Computed values

TaNi2As2 in P-3m1 by LDA → cell volume (5 atoms) 72.93 Å³
Tl2WBr6 in Fm-3m, no. 225 by r²SCAN → unit-cell volume (36 atoms) 1105 Å³, volume per atom 30.70 Å³
InS (indium(II) sulfide) in #58 by r²SCAN → volume of the unit cell (Z = 4) 198.7 Å³
Pb<sub>4</sub>MgSe<sub>3</sub>S<sub>2</sub> in #1 by r²SCAN → unit cell volume 269.9 Å³, number of formula units Z 1, volume per atom 26.99 Å³
YInTe<sub>2</sub> in #166 by r²SCAN → unit-cell volume (hexagonal axes, Z = 3) 409.1 Å³
AgMoO<sub>2</sub>(AsO<sub>4</sub>) in #19 by r²SCANh → volume of the unit cell 996.5 Å³, number of atoms in the cell 72
Pd3Nb2Se8 in Pbam by PBE → unit cell volume (Z = 2) 630.9 Å³
FeRu4ZnGa2 in P4/mmm by r²SCAN → conventional cell volume (Z = 1) 106.2 Å³
h-ZrRuAs by r²SCAN+rVV10 → unit cell volume 146.5 Å³, number of atoms in the cell 9
RbKNaF<sub>3</sub> in #44 by HSE06 → cell volume 240.3 Å³, number of atoms in the cell 12
Cs3Br2Cl3 in P4/mmm by r²SCAN → unit cell volume 354.2 Å³, number of atoms in the cell 8, volume per atom 44.27 Å³
ZrMnCo3Cu in R3m, no. 160 by HSE06 (remark: doubtful) → volume of the conventional unit cell (hexagonal axes, Z = 3) 256.3 Å³
RbO in #64 by r²SCAN → volume of the unit cell 353.9 Å³, number of atoms in the cell 16
ZnRhCuSi in #216 by HSE06 → unit cell volume (Z = 4) 206.1 Å³, volume per atom 12.88 Å³
Ni<sub>2</sub>Co<sub>3</sub>Cu<sub>3</sub>Al<sub>2</sub> in #6 by MACE-MPA-0 (machine-learned potential) → cell volume V 119.0 Å³, number of formula units Z 1, volume per atom 11.90 Å³
Cs<sub>3</sub>KH<sub>4</sub> in #221 by rev-vdW-DF2 → unit cell volume 237.6 Å³, number of formula units Z 1